## Fe32AsSe8S23 (Cmm2)
DFT (r2SCAN) results
unit-cell volume (128 atoms): 2592 Å³

## cubic SrHfO3 (Pm-3m)
DFT-PBEsol results
unit-cell volume: 69.21 Å³
number of formula units Z: 1

## Ti2MoCu (P4/mmm)
DFT-PBEsol results
unit-cell volume (Z = 1): 58.80 Å³

## LiZrNi2 (Fm-3m)
DFT (r2SCAN) results
unit-cell volume (16 atoms): 222.1 Å³
volume per atom: 13.88 Å³

## Ru3Rh (P-6m2)
DFT-PBEsol results
unit-cell volume: 53.48 Å³
number of formula units Z: 1
volume per atom: 13.37 Å³

## Mg2SnSiO6 (Cm)
AM05 results
unit-cell volume: 238.5 Å³
number of atoms in the cell: 20

## BaK2HfSe3S (P1)
BEEF-vdW results
unit-cell volume: 277.7 Å³
number of atoms in the cell: 8

## RbAgSe (P63/mmc)
DFT-PBEsol results
unit-cell volume (Z = 2): 172.7 Å³

## BiGa7Ti8F48 (P-1)
r2SCAN+U results
unit-cell volume: 821.1 Å³
number of formula units Z: 1

## Sc4CoPd2Zn (R-3m)
DFT (r2SCAN) results
unit-cell volume (hexagonal axes, Z = 3): 415.7 Å³

## LiPdAgH3 (P3m1)
DFT (r2SCAN) results
unit-cell volume (Z = 1): 54.60 Å³
volume per atom: 9.100 Å³

## Sc2BN3 (Immm)
PET-OMat-S (machine-learned potential) results
unit-cell volume (Z = 2): 118.1 Å³
volume per atom: 9.842 Å³

## Hg2Zn6SeSTe6 (Cm)
hybrid DFT (HSE06) results
unit-cell volume: 914.6 Å³
number of atoms in the cell: 32

## WV2Ge2Si4 (C2/m)
DFT-PBEsol results
unit-cell volume: 241.1 Å³
number of atoms in the cell: 18

## VP (Pnma)
DFT (r2SCAN) results
unit-cell volume: 106.5 Å³
number of atoms in the cell: 8
volume per atom: 13.31 Å³

## In3Al3As2Sb4 (P3m1)
DFT-PBEsol results
unit-cell volume (Z = 1): 355.9 Å³

## Au4Ag (C2/m)
DFT-PBEsol results
unit-cell volume: 169.2 Å³
number of formula units Z: 2

## Hf4PbC3 (P63/mmc)
DFT (r2SCAN) results
unit-cell volume: 242.6 Å³
number of formula units Z: 2

## FeCrO4F (C2/c)
r2SCAN+U results
unit-cell volume (Z = 4): 369.9 Å³
volume per atom: 13.21 Å³

## Ba3Pd7B2 (R-3m)
DFT (r2SCAN) results
unit-cell volume (hexagonal axes, 36 atoms): 674.6 Å³

## HfZr3O8 (P-42m)
DFT (LDA) results
unit-cell volume: 129.3 Å³
number of formula units Z: 1

## GeSi2C3 (P3m1)
LAK results
unit-cell volume: 68.36 Å³
number of formula units Z: 1

## Pb7S2Se3Te2 (R3m)
PET-OMAD-S (machine-learned potential) results
unit-cell volume (hexagonal axes): 1566 Å³
number of atoms in the cell: 42

## NiAs-type IrSn
DFT (LDA) results
unit-cell volume: 75.02 Å³
number of atoms in the cell: 4